First-principles data

* Ba2ZrSnO6 (space group Fm-3m, #225): r²SCAN shortest Sn–O bond length 2.07 Å, shortest Zr–O bond length 2.09 Å, shortest Ba–O bond length 2.95 Å
* LiAl(PO4)F (space group P-1, #2): r²SCAN shortest P–O bond length 1.53 Å, shortest Al–F bond length 1.84 Å, shortest Li–F bond length 1.93 Å
* Lu5Co4Si14 (space group P21/c, #14): r²SCAN shortest Co–Si bond length 2.25 Å, d_NN(Si–Si) 2.38 Å, shortest Lu–Si bond length 2.84 Å
* Ru2Ir3Zn (space group P4/mmm, #123): r²SCAN shortest Ru–Ir bond length 2.63 Å, d_NN(Ir–Ir) 2.71 Å, d_NN(Zn–Zn) 2.71 Å
* ordered Ag3Ga0.5Al0.5 (space group R-3, #148): r²SCAN shortest Ag–Al bond length 2.71 Å, shortest Ag–Ga bond length 2.71 Å
* KAuCl2 (space group R-3m, #166): r²SCAN+rVV10 shortest Au–Cl bond length 2.27 Å, shortest K–Cl bond length 3.08 Å
* Ti3SiN4 (space group Pm-3m, #221): r²SCAN shortest Si–N bond length 2.11 Å, shortest Ti–N bond length 2.11 Å
* MgPd6Au2 (space group C2/m, #12): r²SCAN d_NN(Pd–Pd) 2.78 Å, shortest Mg–Pd bond length 2.79 Å, shortest Pd–Au bond length 2.79 Å
* C13H14N2O2S (space group P21, #4): r²SCAN+rVV10 shortest C–H bond length 1.08 Å, d_NN(C–C) 1.33 Å, shortest C–N bond length 1.33 Å, d_NN(N–N) 1.36 Å, shortest O–S bond length 1.45 Å
* WMnFe4 (space group F-43m): r²SCAN d_NN(Fe–Fe) 2.37 Å, shortest Mn–Fe bond length 2.78 Å, shortest W–Fe bond length 2.78 Å
* Hf6Fe5Ni (space group Immm, #71): r²SCAN shortest Hf–Fe bond length 2.70 Å, shortest Hf–Ni bond length 2.74 Å
* K2CoCl4F2 (space group C2/m, #12): r²SCAN+U shortest Co–F bond length 1.79 Å, shortest Co–Cl bond length 2.25 Å, shortest K–F bond length 2.73 Å
* Sr2Pt4ZnSi3 (space group P-4m2): r²SCAN shortest Pt–Si bond length 2.42 Å, shortest Pt–Zn bond length 2.53 Å, shortest Sr–Zn bond length 3.26 Å
* La4Ir3Pd (space group Pmm2, #25): r²SCAN shortest Ir–Pd bond length 2.88 Å, shortest La–Ir bond length 2.95 Å
* CaPdSn2 (space group P21/m, #11): r²SCAN shortest Pd–Sn bond length 2.62 Å, shortest Ca–Pd bond length 3.34 Å
* Na2LiIrO4 (space group P2/m, #10): r²SCAN shortest Ir–O bond length 1.90 Å, shortest Li–O bond length 2.07 Å, shortest Na–O bond length 2.27 Å
* hexagonal GeSb2Te4 (space group R-3m): r²SCAN+rVV10 shortest Ge–Te bond length 2.98 Å, shortest Sb–Te bond length 2.99 Å
* V6GaSn (space group Amm2): r²SCAN d_NN(V–V) 2.52 Å, shortest V–Ga bond length 2.63 Å, shortest V–Sn bond length 2.68 Å
* GaSnO2F (space group P4mm): r²SCAN shortest Ga–F bond length 1.82 Å, shortest Ga–O bond length 1.96 Å, shortest Sn–O bond length 2.27 Å
* LaInBi2 (space group P4/mmm): r²SCAN+rVV10 shortest In–Bi bond length 3.42 Å, shortest La–Bi bond length 3.42 Å
* C16H16FN3O4 (space group P-1, #2): r²SCAN+rVV10 d_NN(C–C) 1.38 Å
* TlNpSn2Cl8 (space group P-1, #2): r²SCAN+U shortest Sn–Cl bond length 2.52 Å, shortest Np–Cl bond length 2.74 Å, shortest Tl–Cl bond length 3.17 Å
* Y2PtGe3 (space group Fmmm): r²SCAN shortest Pt–Ge bond length 2.40 Å, shortest Y–Pt bond length 3.16 Å, shortest Y–Ge bond length 3.17 Å
* AcCoH6 (space group R-3m): r²SCAN shortest Co–H bond length 1.52 Å, shortest Ac–H bond length 2.60 Å